[MACE-MPA-0 (machine-learned potential)] ZnSnO3 in C2/m: atomic volume = 13.2 A^3/atom